First-principles data

tetragonal VNbF6 (I4/mmm), under uniaxial strain of -0.5% in the [110] direction
functional: HSE06
largest local spin magnetic moment μ_spin: 2.391 μB
strain energy per atom: 0.293 meV/atom
uniaxial stress (tension positive): -1.126 GPa

Na4Al2Sc2Te3Se5 (Cm)
functional: HSE06
mean bond length at the Te site for 6-fold coordination: 2.942 Å
mean bond length at the Se site for 6-fold coordination: 2.910 Å

delafossite GaCuO2, bands: hse06, direction: fastest, kelvin: 300, field: 300, length: 50, screening: 0.161
functional: ensemble Monte Carlo (on r²SCAN's valleys corrected by HSE06, with an input set by hand)
remark: with an input chosen by hand, with imaginary phonons left out
peak drift velocity v_p of electrons: 1.78 10⁷ cm/s
field strength at which the electron drift velocity rises to 90% of its maximum: 320 kV/cm
electric field at peak electron drift velocity: 410 kV/cm
(v_peak − v_d(2E_peak))/v_peak for electrons: 54 %
electron drift velocity v_d at E = 300 kV/cm: 1.55 10⁷ cm/s
ensemble-averaged electron energy at a field strength of 300 kV/cm: 0.097 eV

orthorhombic AuHf3C (Cmcm)
functional: r2SCAN
minimum hafnium–carbon bond distance d_min: 2.28 Å
minimum hafnium–gold bond distance d_min: 2.84 Å

orthorhombic Zn2MoTi3 (Cmmm)
functional: r2SCAN
single-crystal elastic constant C11: 227 GPa
single-crystal elastic constant C12: 72.1 GPa
single-crystal elastic constant C13: 108 GPa
single-crystal elastic constant C22: 239 GPa
single-crystal elastic constant C23: 106 GPa
single-crystal elastic constant C33: 179 GPa

NaAmW2O8 (I-4)
functional: r2SCAN
single-crystal elastic constant C11: 141 GPa
single-crystal elastic constant C12: 62.4 GPa
single-crystal elastic constant C13: 44.1 GPa
single-crystal elastic constant C33: 123 GPa
single-crystal elastic constant C44: 27.0 GPa
single-crystal elastic constant C66: 42.0 GPa

SrSb2Te4 (Cmcm)
functional: r²SCAN+rVV10
zz component of the Sr electric-field-gradient tensor in its principal axis system: 4.60 ×10²¹ V/m²
η_Q(Sr): 0.25
Sr quadrupolar coupling constant C_Q (absolute value): 33.9 MHz
highest Sr NQR frequency: 5.62 MHz
zz component of the Sb electric-field-gradient tensor in its principal axis system: -4.26 ×10²¹ V/m²
η_Q(Sb): 0.08

RbNaLi6Si2O8 (C2/m), (20-3) surface, ending in Li (out of Li2Si) over Rb0.5O2 (out of RbNaLi2O6), O, LiSi (out of Li2Si), Li (out of Li2Si), Rb0.5NaLi2O4 (out of RbNaLi2O6), O, LiSi (out of Li2Si) and Li2Si, from the bulk band edges
functional: r2SCAN
surface ionization energy: 5.04 eV